Computed values

PET-OMat-S (machine-learned potential) run on Sr3Ca3Zn2 (Pmmm) finished: unit cell volume = 601.2 Å³, number of atoms in the cell = 16, volume per atom = 37.58 Å³
PET-MAD-S 1.6 (machine-learned potential) run on Mg₃Hg₂S₅ (I-4m2, #119) finished: unit cell volume (20 atoms) = 480.8 Å³